compound; space group; functional; conventional cell volume (Z = 8) [Å³]
ScFeAl; Amm2; PBE; 383.8